DFT results

Within LDA, orthorhombic ErFeO3 is found to have a unit cell volume of 192.0 Å³ and a number of formula units Z of 4. Within SevenNet-l3i5 (machine-learned potential), CoIr2 (space group P-3m1) is found to have a unit cell volume of 40.68 Å³, a number of formula units Z of 1 and a volume per atom of 13.56 Å³. Within PET-OMAD-S (machine-learned potential), Ba2Cd (space group I4/mmm) is found to have a unit cell volume (Z = 2) of 262.4 Å³. La4BiAs2Te (space group P2/m) was studied in r2SCAN+rVV10, where its unit cell volume equals 256.6 Å³ and its number of formula units Z equals 1.